Within PET-OMAD-S (machine-learned potential), CdGa4P4Se [R3m] is found to have a conventional cell volume (hexagonal axes) of 643.5 Å³ and a number of atoms in the cell of 30.

Within mBEEF, Hf6In2N [P-3m1] is found to have a volume of the conventional unit cell of 170.7 Å³, a number of formula units Z of 1 and a volume per atom of 18.97 Å³.

bismuth triselenide (Bi2Se3) [Pccn] was studied in DFT-PBEsol, where its unit-cell volume (20 atoms) equals 611.7 Å³ and its volume per atom equals 30.58 Å³.

Within DFT-HSE06, Hf2Co2Au [P4/mbm] is found to have a cell volume of 156.6 Å³ and a number of atoms in the cell of 10.

Within r²SCAN+rVV10, Rb2SeBr4 [P4/mmm] is found to have a conventional cell volume of 257.2 Å³ and a number of atoms in the cell of 7.

ZrMoSi [P-62m] was studied in DFT-r2SCAN, where its unit cell volume equals 151.3 Å³ and its number of atoms in the cell equals 9.

RbPbF3 [R3c] was studied in DFT-PBEsol, where its conventional cell volume (hexagonal axes) equals 618.6 Å³, its number of formula units Z equals 6 and its volume per atom equals 20.62 Å³.

K3TcO5 [P3121] was studied in DFT-r2SCAN, where its cell volume equals 461.7 Å³, its number of atoms in the cell equals 27 and its volume per atom equals 17.10 Å³.

Within DFT-r2SCAN, Zr2Ru3IrSi3 [Amm2] is found to have a cell volume V (18 atoms) of 269.3 Å³.

Cu2C3S3 [P-1] was studied in DFT-PBEsol, where its unit cell volume (Z = 2) equals 229.7 Å³.

Within DFT-PBE, antimony(III,V) oxide (SbO2) [Fm-3m] is found to have a unit cell volume of 155.6 Å³, a number of atoms in the cell of 12 and a volume per atom of 12.96 Å³.

NbRuIrCo [Pmmm] was studied in DFT-PBEsol, where its unit cell volume equals 54.21 Å³, its number of atoms in the cell equals 4 and its volume per atom equals 13.55 Å³.

PbGe3Sn2S2Se4 [Amm2] was studied in DFT-PBEsol, where its volume of the conventional unit cell (24 atoms) equals 572.6 Å³.

Within PET-OMAD-S (machine-learned potential), CaIn2Te4 [Cccm] is found to have a unit cell volume of 920.0 Å³ and a number of formula units Z of 4.

Within r²SCAN+rVV10, LuCuGeSe4 [Imma] is found to have a cell volume of 646.0 Å³, a number of atoms in the cell of 28 and a volume per atom of 23.07 Å³.

HfTi4N5 [I4/m] was studied in DFT-r2SCAN, where its cell volume equals 199.4 Å³ and its number of formula units Z equals 2.